First-principles data

| Crystal | Space group | Case | Theory | Remark | Result |
|---|---|---|---|---|---|
| TlBSe4 | C2/c | - | r2SCAN+rVV10 shifted to the HSE06 gap | - | calculated onset above band gap 0.36 eV; onset of direct absorption at 10 per μm 2.62 eV; direct absorption at 589 nm 0.00 per μm; efficiency of an ideal solar cell 0.5 μm thick by direct absorption 14.6 % |
| intermetallic BaNi2Ga2 | Fddd | - | r2SCAN | - | resistivity times mean free path along worst axis 18.6 ×10⁻¹⁶ Ω m² |
| NiGeP | P2_1/c | - | PBEsol+DMFT at 600 K with a fixed double counting | - | magnetic ions' share of the states at the poorer edge of the gap by DMFT, taken as 0 if there is no gap or a wide band sets it 0.00 % |
| intermetallic TiTa4Mo | C2/m | +1.5% [100] uniaxial strain, lateral dimensions fixed | r2SCAN | - | density of states within about 0.2 eV of the Fermi level 1.252 states/eV per atom; energy relative to the unstrained cell 3.374 meV/atom; uniaxial stress, positive in tension 4.065 GPa |
| Na2MnSiO4 | Pc | - | r2SCAN+U | - | gap slope with pressure 22.4 meV/GPa; calculated gap slope with log volume -1.76 eV; calculated least direct gap slope with log volume -1.47 eV; log moment slope with log volume 0.02; hydrostatic bulk modulus 78.3 GPa |
| potassium gold selenide KAuSe | Cmcm | H in an interstitial position | HSE06 | further charges may be stable | transition level above valence band (+1/-1) 1.33 eV; transition level below conduction band (+1/-1) 1.41 eV |
| intermetallic Pd2Pt5Al | Pbam | - | r2SCAN | - | absorption of a small sphere in water (400 to 700 nm) 13 μm²/μm³; absorption of a small sphere in water (700 to 1350 nm) 2.6 μm²/μm³ |
| gold titanium fluoride AuTiF6 | P-1 | - | r2SCAN+U+rVV10 | - | bulk modulus 31 GPa |